DFT results

Formula & Symmetry & Method & Result \\
\hline
Ir₃VY₂ & R3̄m & r²SCAN & Drude plasma frequency in the a direction 4.3 eV; Drude plasma energy ħω_p in the c direction 5.3 eV \\
Al₂In₄PAs₅ & P3m1 & r2SCAN+rVV10 & directionally averaged hole effective mass (harmonic mean) 0.179 mₑ \\